Simulation summary

formula & symmetry & case & method & remark & result \\
\hline
Li8PbO6 & R-3 & Sm at the Pb position & r2SCAN with HSE06 band edges & further charges may be stable; 4f levels left out & transition level above valence band (0/-1) 1.47 eV; transition level below conduction band (0/-1) 2.61 eV \\
BaAgScSe3 & P21/m & Se vacancy, site 2e at 0.73 0.25 0.95 & HSE06 hybrid DFT & further charges may be stable & transition level above valence band (+2/0) 0.40 eV; transition level below conduction band (+2/0) 1.02 eV \\
rhombohedral LaGaO3 & - & Ni at the Ga position & r2SCAN with HSE06 band edges & further charges may be stable & transition level above valence band (-1/-3) 5.24 eV; transition level below conduction band (-1/-3) 0.23 eV \\
CdTe & - & complex formed by P at the Te position and Cl at the Te position & r2SCAN meta-GGA & the host may rearrange around Cl_Te–P_Te(+2) & transition level above valence band (+2/0) -0.31 eV \\
W2MoSe2S4 & P-6m2 & N at the S position, 2h site at (1/3, 2/3, 0.41) & r2SCAN+rVV10 with HSE06 band edges & - & transition level above valence band (0/-1) 0.34 eV; transition level below conduction band (0/-1) 1.14 eV \\
cuspidine-type Pr4Ga2O9 & - & O self-interstitial & r2SCAN with HSE06 band edges & 4f levels left out & transition level above valence band (+2/+1) 0.72 eV; transition level below conduction band (+2/+1) 4.43 eV; transition level above valence band (+1/0) 0.94 eV; transition level below conduction band (+1/0) 4.21 eV; transition level above valence band (0/-2) 2.17 eV; transition level below conduction band (0/-2) 2.98 eV \\
La4Bi2S9 & Pnma & F on S's site, site 4c at 0.5 0.25 0.61 & r2SCAN+rVV10 with HSE06 band edges & - & transition level above valence band (+1/-1) 1.30 eV; transition level below conduction band (+1/-1) 0.40 eV \\
AlN & - & complex formed by a missing Al atom and Zn at the Al position & r2SCAN meta-GGA & Zn_Al–v_Al(-4) may not be converged; Zn_Al–v_Al can rearrange into a lower defect & transition level above valence band (-3/-4) 3.01 eV \\